* Ba2MgMoO6 [Fm-3m]: r²SCAN ΔE(VB1–VB2) 0.00 eV
* Y3PtAg2In3 [P-62m, hexagonal]: r²SCAN shear modulus G 38.9 GPa, Young's modulus E 102 GPa, Poisson ratio 0.31, mass density 8.30 g/cm^3, bulk modulus of elasticity 86.2 GPa, universal anisotropic index 1.1
* Ta3V3Pt2 [Pmm2, orthorhombic]: r²SCAN E_f -0.46 eV atom⁻¹
* HoRhGe2 [Immm, orthorhombic]: r²SCAN bulk modulus 125 GPa
* Ga4GeSb2Se [I-42m, tetragonal]: HSE06 + spin-orbit coupling ni(300 K) 3e+13 cm^-3, ni(600 K) 4.2e+16 cm^-3, ni(900 K) 6.6e+17 cm^-3
* FrTlCl3 [Fm-3m]: HSE calculated direct gap Eg^dir 2.20 eV, calculated fundamental gap including spin–orbit effects 1.51 eV, calculated smallest direct gap including spin–orbit coupling (SOC) 2.19 eV
* PdPtGa2 [P2_1, monoclinic]: r²SCAN imaginary part of the interband dielectric function at 0.5 eV 19, imaginary part of the interband dielectric function at 0.75 eV 31, imaginary part of the interband dielectric function at 1 eV 33, imaginary part of the interband dielectric function at 1.25 eV 30, imaginary part of the interband dielectric function at 1.5 eV 24, imaginary part of the interband dielectric function at 2 eV 23
* melt-quenched amorphous La0.61Y0.39O1.5: r2SCAN+rVV10 (remark: a learned potential made the glass) mean Born charge of La 4.02 e, mean Born charge of O -2.59 e, mean Born charge of Y 3.67 e